formula  space group  case  theory  remark  result
Mg3ZnS4  P-43m  Zn on S's site  HSE06  further charges may be stable  transition level above valence band (0/-1) 3.84 eV; transition level below conduction band (0/-1) 0.26 eV
orthorhombic calcium selenogallate  Fddd  Ca-on-Ga antisite, Wyck. 32h, x/a = 0.08, y/b = 0.3, z/c = 0.25  HSE06  further charges may be stable  transition level above valence band (0/-1) 0.54 eV; transition level below conduction band (0/-1) 2.50 eV
α-gallium(III) nitride  -  substitutional Mg on the Ga site next to a Ga-site vacancy  r2SCAN  the host may rearrange around Mg_Ga–v_Ga(0); Mg_Ga–v_Ga can rearrange into a lower defect  transition level above valence band (0/-1) 0.42 eV
trigonal SrCa2P2  P-3m1  P-site vacancy  HSE06  further charges may be stable  transition level above valence band (+2/+1) 0.91 eV; transition level below conduction band (+2/+1) 1.41 eV
tetragonal AgMg2AlTe4  I-42m  substitutional vanadium on the Mg site  DD-RSH-CAM  -  transition level above valence band (+1/0) 0.26 eV; transition level below conduction band (+1/0) 2.95 eV
tetragonal ordered Mg0.5Cd0.5SiP2  I-4  P-site vacancy  HSE06  -  transition level above valence band (0/-1) 1.41 eV; transition level below conduction band (0/-1) 0.70 eV
monoclinic lithium hexatitanate  C2/m  substitutional N on the O site, Wyckoff site 4i, x = 0.3, y = 0, z = 0.57  r2SCAN with HSE06 band edges  further charges may be stable  transition level above valence band (+3/-1) 1.81 eV; transition level below conduction band (+3/-1) 2.82 eV
BaZnTe2O7  Ama2  Zn vacancy  DD-RSH-CAM  further charges may be stable  transition level above valence band (+1/-1) 1.24 eV; transition level below conduction band (+1/-1) 3.95 eV; transition level above valence band (-1/-2) 1.61 eV; transition level below conduction band (-1/-2) 3.58 eV